Calculated properties

r2SCAN run on Al6Ni4CoIr (#107) finished: unit cell volume (Z = 2) = 288.2 Å³
HSE06 run on Al3Ba7O2 (#65) finished: unit cell volume = 780.7 Å³, number of atoms in the cell = 24